DFT results

Crystal  Space group  Method  Mean Zn–neighbor distance (4 nearest neighbors) [Å]
Mg$_2$Zn$_2$STe$_3$  Pmm2, orthorhombic  r2SCAN  2.599